DFT results

r²SCAN gives a (0 1 0) slab of RhTaO4 (Cmmm) a workfunction of 5.53 eV.

r2SCAN+U+rVV10 gives K3Cu2NiBr9 (C2/m) a calculated lowest direct bandgap of 0.31 eV.

r²SCAN gives CaAg2Au2 (I4/mmm) a (ρλ)_max (worst transport axis) of 22.1 ×10⁻¹⁶ Ω m².

r²SCAN predicts that SrCaAgZn (Amm2) has a C_abs/V of a small sphere in water (400–700 nm) of 41 μm²/μm³ and a C_abs/V of a small sphere in water (700–1350 nm) of 5.2 μm²/μm³.

r²SCAN gives LiMn3Te4 (Pm-3m) an atomic volume of 24.2 A^3/atom.

r2SCAN with HSE06 band edges predicts that V2AlC on O-terminated diamond(001) (remark: this method failed its lab check) has a Schottky barrier height for electrons of 3.38 eV and a Schottky barrier height for holes of 1.92 eV.

r²SCAN predicts that YMnC2 (Amm2) (remark: metallic, and in good metals electrons carry most of the heat) has a K/G of 1.42, a longitudinal sound velocity of 7.09 km s⁻¹, a sound velocity v_T (shear mode) of 4.27 km s⁻¹, a mean acoustic wave velocity of 4.72 km s⁻¹, a T_D of 601 K and a minimum phonon thermal conductivity of 1.6 W/(m K).

r2SCAN+rVV10 gives AgPb4O4Cl (P4/n) (at a temperature of 300 K) a 50% thermal conductivity accumulation frequency at 100 nm grain size of 25 1/cm and a 90% thermal conductivity accumulation frequency at 100 nm grain size of 74 1/cm.

r2SCAN+rVV10 and r2SCAN predicts that CuGaSnSe4 (I-4) has an effective e_33 along the optimum direction of 0.19 C m⁻², a maximum longitudinal piezoelectric coefficient d_33* of 3.0 pC/N, a largest shear piezoelectric strain coefficient of 5.5 pC/N, a hydrostatic charge coefficient d_h (absolute value) of 0.0 pC/N, a largest longitudinal open-circuit electric field per unit uniaxial stress of 29.1 mV m/N and a maximum thickness-mode electromechanical coupling coefficient k_t² of 0.4 %.

r2SCAN with HSE06 band edges gives Zr on the La site in La2Si2O7 (lanthanum pyrosilicate) (C2/m) (at the chemical potential limit most favorable to the defect) (remark: further charges may be stable) a ΔH_f (E_F = E_VBM + E_g/2) of -0.47 eV.

r2SCAN+rVV10 gives InTi4Se8 (R-3m) (remark: metallic, and in good metals electrons carry most of the heat) a K/G of 1.20, a longitudinal sound velocity of 3.72 km s⁻¹, a sound velocity v_T (shear mode) of 2.34 km s⁻¹, a mean acoustic wave velocity of 2.57 km s⁻¹, a T_D of 266 K and a minimum phonon thermal conductivity of 0.56 W/(m K).

HSE predicts that the In–Sn complex (In_Hf–Sn_Hf) in monoclinic hafnium(IV) oxide (P2_1/c) has a spin magnetic moment in the 0 charge state of 1 μ_B, a spin magnetic moment in the -1 charge state of 0 μ_B and a spin magnetic moment in the -3 charge state of 0 μ_B.

r2SCAN+rVV10 with HSE06 band edges predicts that tetragonal AgInSe2 (101)/trigonal GeO2 (10-10) has a VBM of AgInSe2 relative to GeO2 of 2.95 eV and a CBM of AgInSe2 relative to GeO2 of -1.60 eV.

r2SCAN+rVV10 gives 47.3ZnO-22.9Al2O3-19.8In2O3-9.9Ga2O3 glass (mol%) (remark: a learned potential made the glass; this method failed its lab check; its conductivities tend to be low) an Allen-Feldman thermal conductivity at 100 K of 0.423 W/(m K), an Allen-Feldman thermal conductivity at 150 K of 0.569 W/(m K), an Allen-Feldman thermal conductivity at 200 K of 0.673 W/(m K), an Allen-Feldman thermal conductivity at 250 K of 0.745 W/(m K), an Allen-Feldman thermal conductivity at 400 K of 0.861 W/(m K) and an Allen-Feldman thermal conductivity at 500 K of 0.897 W/(m K).

r²SCAN predicts that a (11-20) slab of CsPbTlBr6 (P312) (slab thickness = 15.1 Å) has a surface energy γ of 0.07 J/m2.

r²SCAN gives In8TcAs7S32 (I-4) an atomic volume of 26.5 A^3/atom.

PBEsol+DMFT gives CrCo5 (P4/mmm) a highest long-lived on-site d-electron moment in the paramagnetic (PM) phase of 0.740 μ_B, a largest instantaneous d-shell magnetic moment of 2.094 μ_B and a quasiparticle mass renormalisation of 2.048.

r2SCAN shifted to the HSE06 gap predicts that GeSiON2 (Cm) has a n_∞ of 1.82, an electronic dielectric constant of 3.33, a n at 589 nm of 1.85, a Δn (long-wavelength limit) of 0.085, a birefringence value (Δn) at λ = 589 nm of 0.089 and an Abbe's number of 51.

BEEF-vdW gives Ga3BP4 (R3m) (-1% strain applied along the [0001] axis) a calculated E_g (direct) of 0.709 eV.

r²SCAN gives LaYO2Se (P2_1/m) (at a temperature of 300 K) a phonon frequency below which 50% of the heat is carried of 58 1/cm and a phonon frequency below which 90% of the heat is carried of 209 1/cm.

PET-OMat-S (machine-learned potential) gives Zr2Ru3PtSi2Ge (Amm2) a lowest q = 0 optical phonon frequency ν_opt (minus sign if imaginary) of 62.16 1/cm.

r²SCAN gives a two-dimensional crystal of Bi2O2ClBr (-1% in-plane biaxial strain) a strain energy of 2.503 meV/atom and an average in-plane stress σ_2D (+ tensile, − compressive) of -1.397 N/m.

HSE06 + spin-orbit coupling gives the junction between InxGa1−xAs (x = 0.3125) and InxAl1−xAs (x = 0.375), pseudomorphic on InP(001) a CBM of In0.375Al0.625As relative to In0.3125Ga0.6875As of 0.660 eV, a VBM of In0.3125Ga0.6875As relative to In0.375Al0.625As of 0.362 eV, a calculated E_g(In0.3125Ga0.6875As) of 0.589 eV and a calculated E_g(In0.375Al0.625As) of 1.611 eV.

HSE predicts that Co5AlIn2 (I4/mmm) (remark: doubtful: the cell and its end members may not have kept one structure) has a formation energy referenced to the Im-3m phases of Co5Al3 and Co5In3 of 56.79 meV/atom.

r²SCAN predicts that Sr2CaAl (P4/mmm) has an EFG asymmetry (Al) of 0.00, an abs(C_Q) for Al of 2.77 MHz and a position of the highest-frequency peak in the aluminum NQR spectrum of 0.830 MHz.

r2SCAN+U gives TlBaUBr6 (P-31c) a saturation magnetic polarisation J_s of 0.092 T.

r2SCAN+SOC predicts that InGa2B2P5 (R3m) has an E_f of -0.14 eV per atom.

HSE predicts that AgCuNi2O4 (P-6m2) has an electronic density of states near the Fermi level (within about 0.2 eV) of 0.271 states/eV per atom, a spin polarization P close to the Fermi level of 100 % and a highest spin moment of any atom of 1.311 μ_B.

HSE predicts that a molybdenum–sulfur divacancy (V_Mo–V_S) in 2H-moly disulfide (remark: v_Mo–v_S(-3) may not be converged; shallow levels aren't counted) has a most negative thermodynamically stable charge state of -3 e.

HSE gives cubic caesium manganese chloride a calculated lowest direct bandgap of 5.51 eV.

r²SCAN predicts that SrPt6Ga4 (P-6m2) has a plasma frequency of 3.75 eV, a √⟨v_F²⟩ of 5.09 ×10⁵ m/s, a bulk resistivity × electron mean free path of 19.8 ×10⁻¹⁶ Ω m², a lowest Drude plasma frequency of 3.23 eV, an ω_p,max of 3.98 eV and a ρλ product along the best axis of 17.8 ×10⁻¹⁶ Ω m².

r2SCAN+rVV10 with HSE06 band edges gives Li on the Sr site in SrCa3Te4 (Cmmm) (at the chemical potential limit most favorable to the defect) (remark: further charges may be stable) a formation energy at the VBM for charge state 0 of 1.05 eV and a formation energy at the VBM for charge state -1 of 1.21 eV.